{"formula": "Fe₃Al₂B₂", "sg": "Cmmm, no. 65", "xc": "r2SCAN+DMFT at 600 K with a fixed double counting, paramagnetic, with an assumed rate for phonons", "resistivity at 600 K by DMFT [μΩ cm]": 104}